DFT results

Compound, Symmetry, Method, Remark, Result
MgHg4S3Te2, R3m, N12, -, cell volume (hexagonal axes) 869.0 Å³; number of formula units Z 3
ZrPtS3Se, Cm, rev-vdW-DF2, -, cell volume (12 atoms) 255.9 Å³
Pd16AgAu, C2/m, DFT-r2SCAN, -, cell volume (36 atoms) 548.2 Å³
Ca2F7Lu, Aem2, DFT-r2SCAN, -, cell volume (Z = 4) 503.6 Å³; volume per atom 12.59 Å³
Ag2AuSn3, Cmmm, DFT (LDA), -, cell volume (Z = 2) 245.0 Å³
CoFeP2Sr, I-4m2, DFT-HSE06, -, cell volume (Z = 2) 160.1 Å³; volume per atom 16.01 Å³
CdCuO2, P4/mmm, r2SCAN+U, -, cell volume 45.92 Å³; number of formula units Z 1
OsSi, Pm-3m, PET-MAD-S 1.6 (machine-learned potential), -, cell volume 25.18 Å³; number of atoms in the cell 2
Ba2BiInSe5, Cmc21, r2SCAN+rVV10, -, cell volume 1093 Å³; number of formula units Z 4; volume per atom 30.35 Å³
LS2 (Li2Si2O5), Ccc2, DFT-r2SCAN, -, cell volume (36 atoms) 406.1 Å³
Ba2Cu3Se5, Cmmm, DFT-r2SCAN, -, cell volume 546.1 Å³; number of atoms in the cell 20
Sn5Sr3, Cmcm, DFT-r2SCAN, -, cell volume (Z = 4) 1017 Å³
AlCaRhSi2, I-4m2, DFT-r2SCAN, -, cell volume 169.4 Å³; number of atoms in the cell 10
GaOs2W, P4/mmm, DFT-PBEsol, -, cell volume (4 atoms) 57.00 Å³
Sc18Sn4N17, P-3m1, r2SCAN+rVV10, -, cell volume 509.7 Å³; number of formula units Z 1
NaMg4As3, R-3m, DFT-r2SCAN, -, "cell volume (hexagonal axes, Z = 3) 555.6 Å³"
PbCrF6, R-3m, SOGGA11, doubtful: it relaxed to a cell whose proportions differ from the given one's by over 8%, cell volume (hexagonal axes) 437.3 Å³; number of atoms in the cell 24
AgF5Li4, C2/m, DFT-r2SCAN, -, cell volume 195.2 Å³; number of formula units Z 2
AgBiGeTe3, Imm2, r2SCAN+rVV10, -, cell volume 338.6 Å³; number of formula units Z 2
Al2CaO6Sn, R32, DFT-PBEsol, -, "cell volume (hexagonal axes, Z = 3) 301.6 Å³"
Sc2SeTe, P-6m2, DFT-r2SCAN, -, cell volume 92.38 Å³; number of formula units Z 1
InN2Sc, C2/m, DFT-PBEsol, -, cell volume 190.6 Å³; number of formula units Z 4
Al3BN3P, Amm2, HISS, -, cell volume (Z = 2) 174.7 Å³
Ca2CuRh2Si3, Amm2, DFT-r2SCAN, -, cell volume (Z = 2) 281.6 Å³